Calculated properties

Within r2SCAN, BiLu3S6 (space group Ia-3, #206) is found to have a cell volume V (Z = 8) of 1993 Å³ and a volume per atom of 24.91 Å³.